First-principles data

monoclinic ZrIBr (Cm, monoclinic), temperature: 300
functional: derived from AMSET without the carriers' screening of phonons (r²SCAN's bands fitted to HSE06's, with spin-orbit coupling), and from the phonons' Boltzmann equation (r²SCAN+rVV10)
peak figure of merit with holes at 900 K for the lattice scaled from 300 K: 1.28

Bi3ScS6 (R-3)
functional: derived from AMSET without the carriers' screening of phonons (r²SCAN's bands fitted to HSE06's, with spin-orbit coupling), and from the phonons' Boltzmann equation (r²SCAN+rVV10)
peak figure of merit with holes at 900 K for the lattice scaled from 300 K: 0.55